First-principles data

Calculations on Co6Nb4Ta3 (space group No. 166) with r2SCAN + spin-orbit coupling yield a Co orbital moment for magnetization along the b axis of 0.067 μ_B. With r2SCAN + spin-orbit coupling, we obtain for Ni2Rh2Ru (space group No. 164) a Ni orbital magnetic moment (spin quantization axis along c) of 0.062 μ_B and a local orbital moment on Ni for spin quantisation along the a axis of 0.062 μ_B. Calculations on Ru4Si3V (space group No. 123) with r2SCAN + spin-orbit coupling yield a V orbital magnetic moment (spin quantization axis along c) of -0.007 μ_B and a local orbital moment on V for spin quantisation along the a axis of -0.016 μ_B. With r2SCAN + spin-orbit coupling, we obtain for CoFe6Ni (space group No. 166) a Co orbital magnetic moment (spin quantization axis along c) of 0.066 μ_B, a Ni orbital magnetic moment (spin quantization axis along c) of 0.066 μ_B, a local orbital moment on Co for spin quantisation along the a axis of 0.067 μ_B and a local orbital moment on Ni for spin quantisation along the a axis of 0.066 μ_B. With r2SCAN + spin-orbit coupling, we obtain for quaternary Heusler MnFeNiGa (space group F-43m) a local orbital moment on Mn for spin quantisation along the a axis of 0.008 μ_B, a local orbital moment on Fe for spin quantisation along the a axis of 0.040 μ_B and a local orbital moment on Ni for spin quantisation along the a axis of 0.021 μ_B. With r2SCAN + spin-orbit coupling, we obtain for Al2MnNi2Pt2Ti (space group No. 115) a local orbital moment on Ni for spin quantisation along the a axis of 0.023 μ_B. Calculations on LaMnO4 (space group No. 141) with r2SCAN + spin-orbit coupling yield a Mn orbital magnetic moment (spin quantization axis along c) of -0.030 μ_B and a local orbital moment on Mn for spin quantisation along the a axis of -0.023 μ_B. With r2SCAN + spin-orbit coupling, we obtain for GeMnTa4 (space group No. 124) a local orbital moment on Mn for spin quantisation along the a axis of -0.043 μ_B.